Calculations on bulk Ni₁₃Ga₉ with DFT (r2SCAN) yield a volume change on forming from the elements of -15.03 %, a heat of formation of -797.9 kJ/mol, an energy above competing phases of -13.9 kJ/mol, a Young's modulus of 194.000 GPa, a bulk modulus of 174.8 GPa and a shear modulus of 73.8 GPa. Calculations on CoSn₂ with 3/8 substitution of Co atoms by Zn with DFT (r2SCAN) yield a volume change on forming from the elements of -9.96 %, a heat of formation of 0.0647 eV/atom and an energy above competing phases of 0.080 eV/atom. Calculations on Pd3Sn with Zn on 2 of 15 Pd sites and Pb on 1 of 5 Sn sites with DFT (r2SCAN) (remark: it fails the test of stability) yield a volume change on forming from the elements of -10.9 %, a heat of formation of -0.482 eV/atom and an energy above competing phases of 0.056 eV/atom. With DFT (r2SCAN), we obtain for Ag3Sn with Fe on 5 of 18 Ag sites and Sb on 3 of 6 Sn sites (remark: it fails the test of stability) a volume change on forming from the elements of -5.88 %, a heat of formation of 0.1628 eV/atom and an energy above competing phases of 0.1728 eV/atom. With DFT (r2SCAN), we obtain for bulk Pt₃Pb a volume change on forming from the elements of -11.0 %, a heat of formation of -45.6 kJ/mol, an energy above competing phases of 13.2 kJ/mol, a Young's modulus of 134 GPa, a bulk modulus of 192 GPa and a shear modulus of 49 GPa. Calculations on CuGa₂ with Ag substituted for 3 of the 7 Cu atoms and Al for 6 of the 14 Ga atoms with DFT (r2SCAN) (remark: it fails the test of stability) yield a volume change on forming from the elements of -0.821 %, a heat of formation of -0.0278 eV/atom and an energy above competing phases of 0.068 eV/atom. With DFT (r2SCAN), we obtain for Cu10Sn3 with Au on 10 of 20 Cu sites and Ga on 2 of 6 Sn sites (remark: it fails the test of stability) a volume change on forming from the elements of -5.04 %, a heat of formation of -0.0457 eV/atom and an energy above competing phases of 0.070 eV/atom. With DFT (r2SCAN), we obtain for Cu₉In₄ with 6/16 substitution of In atoms by Sb (remark: it fails the test of stability) a volume change on forming from the elements of -9.90 %, a heat of formation of 0.0577 eV/atom and an energy above competing phases of 0.12 eV/atom. Calculations on NiGa₅ with Pt substituted for 1 of the 4 Ni atoms and Al for 10 of the 20 Ga atoms with DFT (r2SCAN) yield a volume change on forming from the elements of -4.55 %, a heat of formation of -0.2699 eV/atom and an energy above competing phases of 0.0568 eV/atom. With DFT (r2SCAN), we obtain for Pd₇Ga₃ with Ni substituted for 7 of the 14 Pd atoms and Bi for 3 of the 6 Ga atoms (remark: it fails the test of stability) a volume change on forming from the elements of -14.9 %, a heat of formation of -0.155 eV/atom and an energy above competing phases of 0.19 eV/atom. With DFT (r2SCAN), we obtain for Au₃In₂ with 4/12 substitution of Au atoms by Cu (remark: it fails the test of stability) a volume change on forming from the elements of -0.86 %, a heat of formation of -0.1460 eV/atom and an energy above competing phases of 0.0633 eV/atom. With DFT (r2SCAN), we obtain for Pt₃Sn with 6/15 substitution of Pt atoms by Ni a volume change on forming from the elements of -11.91 %, a heat of formation of -0.3571 eV/atom and an energy above competing phases of 0.0357 eV/atom.